First-principles data

Q: What does PET-OMAD-S (machine-learned potential) give for the hafnium zirconium oxide HfZrO4 in P-4m2, no. 115?
A: The volume of the conventional unit cell is 65.86 Å³ and the number of atoms in the cell is 6.

Task: estimate the PET-OMat-S (machine-learned potential) result for MgSc3Co2 in P4/mmm.
Answer: unit cell volume 108.9 Å³ and number of atoms in the cell 6

Q: What does r2SCAN+rVV10 give for BrF7Ge in Amm2, no. 38?
A: The unit cell volume (18 atoms) is 277.2 Å³ and the volume per atom is 15.40 Å³.

Task: estimate the r2SCAN+rVV10 result for the potassium iron oxide KFeO2 in Pbca, no. 61.
Answer: unit cell volume 969.6 Å³ and number of atoms in the cell 64

Task: estimate the DFT-PBEsol result for GeKRhS4 in Imma, no. 74.
Answer: unit-cell volume 581.7 Å³ and number of atoms in the cell 28

Q: What does DFT (r2SCAN) give for Pb2MoO5 in C2/m?
A: The unit-cell volume is 559.7 Å³ and the number of atoms in the cell is 32.

Q: What does DFT (r2SCAN) give for Mg2TaN3 in Immm?
A: The volume of the conventional unit cell is 123.4 Å³, the number of atoms in the cell is 12 and the volume per atom is 10.28 Å³.

Q: What does DFT-PBE give for rock-salt ZnO in Fm-3m?
A: The volume of the unit cell is 81.18 Å³ and the number of formula units Z is 4.

Q: What does DFT-PBEsol give for chalcopyrite BeN2Si?
A: The unit cell volume (Z = 4) is 133.2 Å³.

Q: What does PET-OMat-S (machine-learned potential) give for IrCo intermetallic in I4_1/amd, no. 141?
A: The unit cell volume (Z = 4) is 100.5 Å³.

Task: estimate the DFT (r2SCAN) result for the scandium hafnium tantalum carbide ScHf2TaC4 in R-3m, no. 166.
Answer: unit cell volume (hexagonal axes) 582.7 Å³ and number of atoms in the cell 48

Q: What does DFT-PBE give for Co2NiIn intermetallic in I4/mmm, no. 139?
A: The cell volume V is 105.5 Å³ and the number of atoms in the cell is 8.

Q: What does DFT-PBE give for B2 CoGa in Pm-3m, no. 221?
A: The unit cell volume (2 atoms) is 23.96 Å³.

Task: estimate the rev-vdW-DF2 result for Se3Sn2Te3Ti in P1, no. 1.
Answer: volume of the unit cell 252.2 Å³, number of atoms in the cell 9 and volume per atom 28.03 Å³

Q: What does hybrid DFT (HSE06) give for W2Ru2Cu3Ni in Fmmm?
A: The unit cell volume is 416.2 Å³, the number of formula units Z is 4 and the volume per atom is 13.01 Å³.

Task: estimate the DFT-PBEsol result for BrF2K3 in Immm, no. 71.
Answer: volume of the conventional unit cell (12 atoms) 298.2 Å³